Computed values

Y₃Cu (Immm, orthorhombic) by r2SCAN => real part of the dielectric constant at a wavelength of 633 nm -0.85, imaginary part of the dielectric function at 633 nm 14
Zr₂TaRh (P4/mmm, tetragonal) by r2SCAN => real part of the dielectric constant at a wavelength of 633 nm -5.9, imaginary part of the dielectric function at 633 nm 21
TiTaMo (Cm, monoclinic) by r2SCAN => real part of the dielectric constant at a wavelength of 633 nm -1.2, imaginary part of the dielectric function at 633 nm 23
Ca₂HfPt₄Ge₃ (P4̄m2, tetragonal) by r2SCAN => real part of the dielectric constant at a wavelength of 633 nm 4.5, imaginary part of the dielectric function at 633 nm 13
Cu₁₅Al₄Ge (P4/mmm, tetragonal) by r2SCAN => real part of the dielectric constant at a wavelength of 633 nm -12, imaginary part of the dielectric function at 633 nm 5.0
ScMg₁₂ (I4/mmm, tetragonal) by r2SCAN => real part of the dielectric constant at a wavelength of 633 nm -27, imaginary part of the dielectric function at 633 nm 24
LaYMg₂ (Fm3̄m, cubic) by r2SCAN => real part of the dielectric constant at a wavelength of 633 nm -2.9, imaginary part of the dielectric function at 633 nm 17
CaPtCuAl₅ (Imm2, orthorhombic) by r2SCAN => real part of the dielectric constant at a wavelength of 633 nm 2.2, imaginary part of the dielectric function at 633 nm 27
Sc₂PdZn (P4/mmm, tetragonal) by r2SCAN => real part of the dielectric constant at a wavelength of 633 nm -3.6, imaginary part of the dielectric function at 633 nm 9.9
Mo6RuGa (Pm-3) by r2SCAN => real part of the dielectric constant at a wavelength of 633 nm 0.46, imaginary part of the dielectric function at 633 nm 45
Mg₂NiIn₃ (Cmcm, orthorhombic) by r2SCAN => real part of the dielectric constant at a wavelength of 633 nm -5.1, imaginary part of the dielectric function at 633 nm 34
MgPd₄Sn (C2/m, monoclinic) by r2SCAN => real part of the dielectric constant at a wavelength of 633 nm -7.3, imaginary part of the dielectric function at 633 nm 11
K₂CuTe₂ (C2/m, monoclinic) by r2SCAN+rVV10 => real part of the dielectric constant at a wavelength of 633 nm 1.6, imaginary part of the dielectric function at 633 nm 0.25
AlTeS₂ (R3̄m, rhombohedral) by r2SCAN => real part of the dielectric constant at a wavelength of 633 nm 3.9, imaginary part of the dielectric function at 633 nm 5.4
Sc4AgIn3 (P4/mmm) by r2SCAN => real part of the dielectric constant at a wavelength of 633 nm 1.4, imaginary part of the dielectric function at 633 nm 17
Zr5In3 (Cmmm) by r2SCAN => real part of the dielectric constant at a wavelength of 633 nm 0.88, imaginary part of the dielectric function at 633 nm 18
ScZnSn (P6₃/mmc, hexagonal) by r2SCAN => real part of the dielectric constant at a wavelength of 633 nm -0.70, imaginary part of the dielectric function at 633 nm 20
LaYPd₂Ga₂ (P3̄m1, trigonal) by r2SCAN => real part of the dielectric constant at a wavelength of 633 nm -4.5, imaginary part of the dielectric function at 633 nm 9.5
Mg₂InN (R3̄m, rhombohedral) by r2SCAN => real part of the dielectric constant at a wavelength of 633 nm -7.0, imaginary part of the dielectric function at 633 nm 4.0
Ca₇Sb₃N₂ (I4/mmm, tetragonal) by r2SCAN+rVV10 => real part of the dielectric constant at a wavelength of 633 nm 6.2, imaginary part of the dielectric function at 633 nm 0.26
BaZn₂SnSi (I4mm, tetragonal) by r2SCAN => real part of the dielectric constant at a wavelength of 633 nm 7.3, imaginary part of the dielectric function at 633 nm 23
BaAg3Zn (P63/mmc) by r2SCAN => real part of the dielectric constant at a wavelength of 633 nm -9.2, imaginary part of the dielectric function at 633 nm 16
VRh₂Cu (P4/mmm, tetragonal) by r2SCAN => real part of the dielectric constant at a wavelength of 633 nm -5.5, imaginary part of the dielectric function at 633 nm 50
Sc₄Ni₃Pt (R3̄m, rhombohedral) by r2SCAN => real part of the dielectric constant at a wavelength of 633 nm -1.7, imaginary part of the dielectric function at 633 nm 7.2
MgIn6Bi (C2/m) by r2SCAN => real part of the dielectric constant at a wavelength of 633 nm -25, imaginary part of the dielectric function at 633 nm 25
Y₃Ni₂Ge₇ (Cmmm, orthorhombic) by r2SCAN => real part of the dielectric constant at a wavelength of 633 nm -7.8, imaginary part of the dielectric function at 633 nm 24
Sc5Pd6Zn (Immm) by r2SCAN => real part of the dielectric constant at a wavelength of 633 nm -4.1, imaginary part of the dielectric function at 633 nm 5.3
Ir₂FeAl (P4/mmm, tetragonal) by r2SCAN => real part of the dielectric constant at a wavelength of 633 nm 14, imaginary part of the dielectric function at 633 nm 20
ordered SrIn₁.₅Al₀.₅ (Cm, monoclinic) by r2SCAN => real part of the dielectric constant at a wavelength of 633 nm 7.0, imaginary part of the dielectric function at 633 nm 31
Sc₃AgC (I4/mcm, tetragonal) by r2SCAN => real part of the dielectric constant at a wavelength of 633 nm 12, imaginary part of the dielectric function at 633 nm 13
TiPdGe (Pnma, orthorhombic) by r2SCAN => real part of the dielectric constant at a wavelength of 633 nm 0.56, imaginary part of the dielectric function at 633 nm 25
CaGaAl (P4/nmm, tetragonal) by r2SCAN => real part of the dielectric constant at a wavelength of 633 nm 10, imaginary part of the dielectric function at 633 nm 32